First-principles data

Within PBEsol, anti-La2O3-type Mg₃Sb₂ ((0001) plane strained biaxially by -3%) is found to have a strain energy of 16.06 meV/atom and an average in-plane stress (σxx + σyy)/2 (tensile > 0) of -3.479 GPa.
Within PET-OMAD, anharmonic (SCPH), on a structure that the potential relaxed and DFT didn't, cubic MgNi₆ZnN₂ [Fm3̄m, no. 225] (temperature: 300) is found to have a minimum static SCPH frequency in the supercell at 300 K with a machine-learning interatomic potential of 56 cm-1, a static frequency of the softest cell-doubling mode at 300 K (SCPH, machine-learned potential) of 86 cm-1, a lattice anharmonicity σ from SCPH calculations at 300 K with a machine-learned force field of 0.27, a vibrational free energy at 300 K from SCPH with a machine-learned potential of 8.1 meV/atom and a minimum T with no imaginary phonon modes (SCPH + MLIP) of 0.0 K.
A 2D sheet of monoclinic HfTiSe₂Te₂ [P2/m, no. 10] (2 ML) was studied in LDA, where its cleavage energy equals 0.36 J/m².
Within r2SCAN, Fe6GeSi [P-6m2] is found to have a volume per atom of 11.9 Å³/atom.
monoclinic CsPt₂P₂ [C2/m, no. 12] was studied in r2SCAN, where its net magnetization equals 0.00 μ_B/atom.
Si incorporated on the As sublattice in tetragonal ordered Cu₂Sb₀.₅As₀.₅ [P4mm, no. 99] (1 out of 4) was studied in PBEsol, where its substitutional energy equals 0.11 eV.
CuGaO2 with 20% CuAlO2, doped with 10^20.5 cm⁻³ Mg, grown at 1100 °C with anion share 0.7 and copper share 1 and 10^−1 bar of hydrogen, annealed at 450 °C was studied in r2SCAN (remark: hydrogen from H2 or its compound with the anion, whichever gives it the lower chemical potential), where its log₁₀ of the free-hole density nh in cm⁻³ equals 20.07 and its acceptor ionization energy equals 0.470 eV.
tetragonal Ga₂TeS₂ [I4₁md, no. 109] was studied in r2SCAN+rVV10, where its formation energy per atom equals -0.69 eV per atom.